Simulation summary

Calculations on Cd6ZnS7 (space group Cm) with Stillinger-Weber (force field) yield a conventional cell volume of 673.6 Å³ and a number of formula units Z of 2.
Calculations on tetragonal Zn2ZrAl (space group P4/mmm) with PBEsol yield a volume of the conventional unit cell (Z = 1) of 65.09 Å³.
Calculations on monoclinic Bi2GaMgPd8Mn4 (space group C2/m) with MACE-MPA-0 (machine-learned potential) yield a conventional cell volume (32 atoms) of 536.9 Å³.
With GFN1-xTB (tight binding), we obtain for rhombohedral AlGaP2 (space group R3m) a unit cell volume (hexagonal axes) of 262.9 Å³ and a number of formula units Z of 3.
Calculations on Hg2SO4 (space group P2/c) with rev-vdW-DF2 yield a unit cell volume (14 atoms) of 238.7 Å³.
Calculations on tetragonal MnLa2Sb4 (space group P-4m2) with PBEsol yield a unit cell volume of 193.4 Å³ and a number of formula units Z of 1.
Calculations on InBr (space group Cmcm) with PBEsol yield a unit-cell volume (8 atoms) of 242.0 Å³.
Calculations on triclinic CsP15 (space group P-1) with r2SCAN+rVV10 yield a conventional cell volume of 794.6 Å³ and a number of atoms in the cell of 32.
Calculations on hexagonal Pd3Pt3GeSi2 (space group P-62m) with HSE06 yield a cell volume V (9 atoms) of 131.9 Å³.
Calculations on triclinic SbI3Cl8 (space group P-1) with MACE-MPA-0+D3(BJ) (machine-learned potential) yield a unit cell volume (12 atoms) of 395.4 Å³.
Calculations on cubic TiAg3LiSe4 (space group P-43m) with TM yield a volume of the unit cell of 219.7 Å³ and a number of atoms in the cell of 9.
Calculations on tetragonal Ni2V5Ta (space group P-4m2) with r²SCAN yield a unit cell volume (8 atoms) of 105.0 Å³.
With PET-OMAD-S (machine-learned potential), we obtain for rhombohedral C2Si5 (space group R3m) a unit cell volume (hexagonal axes, Z = 6) of 614.7 Å³.
With PBEsol, we obtain for trigonal Zn2SSe (space group P3m1) a cell volume (4 atoms) of 83.22 Å³.
Calculations on SrFe2O4 (space group I-4) with r2SCAN+U yield a cell volume (14 atoms) of 223.3 Å³ and a volume per atom of 15.95 Å³.
Calculations on trigonal Al5Mo (space group P321) with r²SCAN yield a cell volume of 908.4 Å³ and a number of atoms in the cell of 60.
With r²SCAN, we obtain for trigonal Zr3Hf2N4 (space group P-3m1) a unit cell volume of 118.7 Å³ and a number of formula units Z of 1.
Calculations on rhombohedral Al2GaNi4Y (space group R-3m) with LDA yield a unit cell volume (hexagonal axes) of 326.0 Å³ and a number of atoms in the cell of 24.
Calculations on Y2AlFeI2 (space group Cm) with rev-vdW-DF2 yield a volume of the conventional unit cell of 332.4 Å³ and a number of atoms in the cell of 12.
Calculations on In4GaBi5 (space group I-4m2) with LDA yield a conventional cell volume of 707.9 Å³, a number of formula units Z of 2 and a volume per atom of 35.39 Å³.
With PBEsol, we obtain for Cu3In2ScO6 (space group C2/m) a cell volume (24 atoms) of 317.2 Å³.
Calculations on triclinic SrBa7Ge8O24 (space group P1) with HSE06 yield a unit-cell volume of 678.8 Å³ and a number of atoms in the cell of 40.
With r²SCAN, we obtain for Ba8RuSi (space group P4/nmm) a volume of the unit cell of 1111 Å³ and a number of atoms in the cell of 20.
Calculations on trigonal Sn2SSeTe2 (space group P3m1) with rev-vdW-DF2 yield a unit cell volume (6 atoms) of 171.1 Å³.